Calculated properties

| crystal | symmetry | system | functional | remark | result |
|---|---|---|---|---|---|
| Ru2Co3Cu5 | P-6m2 | Pt substituting for Ru, 25% Pt | DFT-HSE06 | - | DOS within ~0.4 eV of E_F 0.376 states/eV per atom; spin polarization around the Fermi energy -18.84 %; M_tot per cell 15.47 μB; maximum local spin moment 2.167 μB |
| TiTaV2O6 | R3 | neutral Ti-on-V antisite (site 2 of 2), 40-atom cell | mBEEF | doubtful | DOS within ~0.4 eV of E_F 0.269 states/eV per atom; spin polarization around the Fermi energy -52.88 %; M_tot per cell 15 μB; maximum local spin moment 2.501 μB |
| MnRu15Si8 | Cm | - | DFT-r2SCAN | - | DOS within ~0.4 eV of E_F 0.702 states/eV per atom; spin polarization around the Fermi energy -0.31 %; maximum local spin moment 3.231 μB |
| ordered ZrTaSi₀.₅Ge₀.₅ | Imma, orthorhombic | - | DFT-r2SCAN | - | DOS within ~0.4 eV of E_F 0.386 states/eV per atom |
| HfFe₅B₂ | Immm, orthorhombic | substitutional chlorine impurity at the boron site, dopant: Cl, 25% | r²SCAN+rVV10 | - | DOS within ~0.4 eV of E_F 0.501 states/eV per atom; spin polarization around the Fermi energy -10.80 %; M_tot per cell 24.26 μB; maximum local spin moment 2.736 μB |
| NbWMo₆ | P4/mmm, tetragonal | neutral molybdenum antisite on the niobium site, 32 atoms/cell | DFT-HSE06 | - | DOS within ~0.4 eV of E_F 0.396 states/eV per atom |
| ordered NbSe₁.₅Te₀.₅ | P-6m2, hexagonal | substitutional chlorine impurity at the tellurium site, 1/6 substitution | HISS | - | DOS within ~0.4 eV of E_F 0.612 states/eV per atom |
| IrCuAl2 | Fm-3m | neutral Cu-on-Al antisite, 32-atom cell | MS-PBEl | - | DOS within ~0.4 eV of E_F 0.355 states/eV per atom |
| Sr₂PdPtSn₆ | Amm2, orthorhombic | - | DFT-r2SCAN | - | DOS within ~0.4 eV of E_F 0.329 states/eV per atom; highest zone-center phonon frequency of the computed cell 193.2 1/cm; energy of mixing ΔE_mix (reference states: SrPdSn₃ and SrPtSn₃, both in space group I4mm) 0.876 meV per atom |
| HfIrAl₅ | P4/mmm, tetragonal | substitutional tantalum impurity at the hafnium site, 1/4 substitution | HISS | - | DOS within ~0.4 eV of E_F 0.273 states/eV per atom |
| Ag₇Al | Fm-3m, cubic | substitutional germanium impurity at the aluminum site, 1/4 substitution | HSE12 | - | DOS within ~0.4 eV of E_F 0.188 states/eV per atom |
| Cu₁₁Al | P-62m, hexagonal | substitutional gold impurity at the copper site (site 4 of 4), 1/33 substitution | r²SCAN+SOC | doubtful | DOS within ~0.4 eV of E_F 0.265 states/eV per atom |
| ThIr₂Ge₂ | P4/nmm, tetragonal | - | DFT-HSE06 | - | DOS within ~0.4 eV of E_F 0.384 states/eV per atom |
| Mo₂ZrCN₂ | I4/mmm, tetragonal | - | DFT-r2SCAN | - | DOS within ~0.4 eV of E_F 0.482 states/eV per atom; highest zone-center phonon frequency of the computed cell 709.5 1/cm |
| AuSn₂Sb₃ | Cm, monoclinic | ordered, space group Cm | optB88-vdW | - | DOS within ~0.4 eV of E_F 0.274 states/eV per atom |
| Hf3Ti3Mo2Ga4 | C2/m | - | DFT-r2SCAN | - | DOS within ~0.4 eV of E_F 0.445 states/eV per atom; highest zone-center phonon frequency of the computed cell 287.8 1/cm; energy of mixing ΔE_mix (reference states: Ti₃MoGa₂ and Hf₃MoGa₂, both in space group Cmmm) 30.12 meV per atom |